DFT results

GGA-PBEsol gives rhombohedral In₂Al₅As₄Sb₃ in #160 (remark: without LO-TO splitting) a highest-frequency Γ mode without LO–TO splitting of 363 cm⁻¹. r²SCAN gives orthorhombic CaYb₂O₄ in #62 a principal EFG component Vzz at the Ca site of 1.44 ×10²¹ V/m², a quadrupole asymmetry parameter for calcium of 0.03, an unsigned quadrupole coupling constant (QCC) of Ca of 1.43 MHz and a highest zero-field quadrupole resonance frequency of the Ca nuclei of 0.305 MHz. r²SCAN gives AgCuF4 in I4/mcm a computed direct gap Eg^dir of 0.38 eV. r²SCAN gives amorphous Zr₆₃Ti₃₇ (remark: a learned potential made the glass; some cells are partly ordered; this method failed its lab check) a thermal conductivity (electron + phonon) at 600 K of 10.3 W/m·K. r²SCAN predicts that monoclinic Ga₄O₅ in #12 has a formation enthalpy of -1.8 eV per atom. r2SCAN+rVV10 gives trigonal Tl₂SnAs₂S₆ in #147 a formation enthalpy of -0.4 eV per atom. r2SCAN+U gives CoSeO4·H2O in C2/c an elastic stiffness constant C11 of 121 GPa, an elastic stiffness constant C12 of 54.9 GPa, an elastic stiffness constant C13 of 33.2 GPa, an elastic stiffness constant C22 of 82.3 GPa, an elastic stiffness constant C23 of 30.2 GPa and an elastic stiffness constant C33 of 80.0 GPa. r²SCAN gives Mn2FeIr in P3121 a shear modulus G of 74 GPa and a Young's modulus (Y) of 191 GPa.